Simulation summary

When Ba24Sr5 (Cm) is calculated with r2SCAN, the total spin moment is 5.84 μB per formula unit.